DFT results

r2SCAN+U predicts that the Va_Ni× defect in Ni₁₁Mn₂O₁₃ [P1̄] has a change in net magnetic moment per vacancy of 2 Bohr magnetons.
r2SCAN+rVV10 gives the Va_Cd× defect in Cu₂CdGeTe₂S₂ [C2] a change in net magnetic moment per vacancy of 0.00 Bohr magnetons.
r2SCAN predicts that a neutral O vacancy in TiSnO4 [P-421m] has a change in net magnetic moment per vacancy of 0.00 Bohr magnetons.
r2SCAN+rVV10 gives the Va_Bi× defect in Bi₂Sn₃Se₆ [R3̄m] a change in net magnetic moment per vacancy of 0.00 Bohr magnetons.